Computed values

r2SCAN+rVV10 with HSE06 band edges predicts that substitutional Ni on the Sn site in Ag<sub>2</sub>CdSnSeS<sub>3</sub> [Cm] (at the allowed chemical potentials that minimize its formation energy) (remark: further charges may be stable) has a ΔH<sub>f</sub> (E<sub>F</sub> = E<sub>VBM</sub> + E<sub>g</sub>/2) of 1.77 eV.